Computed values

According to DFT-PBEsol, Cu₂BeMgF₈ (P1̄) (remark: doubtful: the cell and its end members may not have kept one structure) has an excess enthalpy over a mechanical mixture of P21/c MgCuF₄ and P21/c BeCuF₄ of 7.853 meV per atom.